Simulation summary

a dielectric-dependent hybrid with spin–orbit coupling gives KNb0.5Sb0.5O3/BaTiO3 on SrTiO3(001) a hole barrier from the first layer into the second of -0.790 eV, a calculated first layer's gap of 4.954 eV and a calculated second layer's gap of 3.203 eV.